DFT results

[PET-OMat-S (machine-learned potential)] Ta2Co (I4/mcm): unit-cell volume (Z = 4) = 186.5 Å³
[DFT (PBE)] NaRb3H4 (Fmm2): cell volume V = 1596 Å³, number of atoms in the cell = 64
[MACE-MPA-0 (machine-learned potential)] B3AlP4 (Cm): volume of the unit cell = 214.2 Å³, number of atoms in the cell = 16
[DFT-LDA] CaIn3 (Pm-3m): unit cell volume = 95.76 Å³, number of atoms in the cell = 4, volume per atom = 23.94 Å³
[r²SCAN+rVV10] Rb3NdBi2S6 (C2/m, No. 12): cell volume V (Z = 2) = 685.9 Å³
[SevenNet-0 (machine-learned potential)] KLiWCl6 (F-43m, No. 216): volume of the unit cell (Z = 4) = 970.0 Å³
[revPBE] Cs2InAlH6 (Fm-3m, No. 225): conventional cell volume = 735.8 Å³, number of atoms in the cell = 40, volume per atom = 18.40 Å³
[DFT (PBEsol)] NiCu4Ag2Zn (P4/mmm, No. 123): unit cell volume (Z = 1) = 102.5 Å³
[MACE-MPA-0 (machine-learned potential)] ZrTi5O6 (P-62m, No. 189): cell volume V (12 atoms) = 127.5 Å³
[DFT (PBEsol)] LaAu6Si2 (P4/mmm, No. 123): unit cell volume = 163.2 Å³, number of formula units Z = 1, volume per atom = 18.14 Å³
[r2SCAN meta-GGA] PbFCl-type BaHCl: conventional cell volume (6 atoms) = 140.2 Å³
[DFT (PBEsol)] MgHgTe2 (Pmn2_1, No. 31): unit cell volume = 271.2 Å³, number of atoms in the cell = 8